With r2SCAN+U, we obtain for monoclinic In3UBr2Cl6 (space group C2/m, no. 12) a unit cell volume of 776.2 Å³, a number of formula units Z of 2 and a volume per atom of 32.34 Å³.